Simulation summary

HfO2 (hafnium oxide), Ni_i diffusion, monoclinic, 2+ charge state by RPA+ on r2SCAN's orbitals (remark: At the highest saddle the closed shell isn't the lowest electronic state; If the spin changes on the way, to 2 unpaired electrons, the barrier in r2SCAN could be as low as 3.27 eV; If the spin changes on the way, to 2 unpaired electrons, the barrier in HSE06 could be as low as 3.10 eV; this method missed its lab check) => migration barrier in the (1 0 0) plane 3.85 eV
ScInSn2 (space group P4/mmm, tetragonal) by DFT (r2SCAN) => average Bader volume per Sc atom 13.2 Å^3, average Bader volume per In atom 24.7 Å^3, average Bader volume per Sn atom 30.1 Å^3
NiRuSi2 (space group P2_1, monoclinic) by DFT (r2SCAN) => stiffness matrix element C46 -13.1 GPa
P63/mmc K3P(0001) on Cmc21 Zn2PN3(100) by r2SCAN+rVV10 with HSE06 band edges => VBO (K3P − Zn2PN3) 1.61 eV, CBO (K3P − Zn2PN3) -1.73 eV
Ba3PuRe2N8 (space group P-3m1, trigonal) by r2SCAN shifted to the HSE06 gap => theoretical optical absorption onset relative to Eg 0.10 eV, absorption threshold for vertical transitions at α = 10 μm⁻¹ 2.83 eV, α at 589 nm (direct transitions only) 0.13 per μm, limiting efficiency of a 0.5-micrometre-thick solar cell based on the direct absorption spectrum 18.1 %
Y2VO4(PO4) (space group I-4m2, tetragonal) by DFT (r2SCAN) => largest thickness-shear coupling k² 1.6 %, thin-film piezo coefficient e31f (max.) 0.36 C m⁻², energy harvesting figure of merit in the optimum orientation 1.5 GPa
C13H9AgN4O3 (space group Cc) by r2SCAN+rVV10 => Vzz(Ag) -12.5 ×10²¹ V/m², EFG asymmetry parameter η at the Ag site 0.87
MgZrPtAg (space group F-43m, cubic) by DFT (r2SCAN) => interband contribution to ε2 at 3 eV 11, interband contribution to ε2 at 5 eV 9.5
TiCu2Au2 (space group C2/m, monoclinic) by DFT (r2SCAN) => average Bader volume per Ti atom 9.8 Å^3, average Bader volume per Cu atom 12.6 Å^3, average Bader volume per Au atom 19.4 Å^3
La2CoGa10 (space group I4/mmm, tetragonal) by DFT (r2SCAN) => Vzz(La) 4.59 ×10²¹ V/m², EFG asymmetry parameter η at the La site 0.00, abs(CQ) for La 22.9 MHz, highest La NQR frequency 4.90 MHz, Vzz(Co) -0.66 ×10²¹ V/m², EFG asymmetry parameter η at the Co site 0.00
Tl2CeYS4 (space group P2/m) by r2SCAN+rVV10 shifted to the HSE06 gap => theoretical optical absorption onset relative to Eg 0.34 eV, absorption threshold for vertical transitions at α = 10 μm⁻¹ 4.83 eV, α at 589 nm (direct transitions only) 0.00 per μm, limiting efficiency of a 0.5-micrometre-thick solar cell based on the direct absorption spectrum 7.8 %
GeS(001) deposited on Sc2S3(001) by r2SCAN+rVV10 => work of separation W_sep 0.44 J m-2, shortest nearest-neighbour distance across the interface 2.76 Å, interfacial dipole energy -0.05 eV
Sr2LuNbO6 (space group P21/c) by DFT (r2SCAN) => phonon free energy Fph(50 K) 55 meV atom⁻¹, phonon free energy Fph(100 K) 53 meV atom⁻¹, phonon free energy Fph(200 K) 41 meV atom⁻¹, phonon free energy Fph(298 K) 21 meV atom⁻¹, phonon free energy Fph(600 K) -80 meV atom⁻¹, phonon free energy Fph(1000 K) -271 meV atom⁻¹
AgMg2Ga2NOF12 (space group Cm, monoclinic), (010) facet by DFT (r2SCAN) => surface energy σ 0.76 J m-2
Pt2Ag3 (space group Pm, monoclinic) by DFT (r2SCAN) => formation energy -0.03 eV atom⁻¹
Zr2Co2Ge2C (space group C2/m, monoclinic) by DFT (r2SCAN) => magnetic moment 0.29 μ_B/atom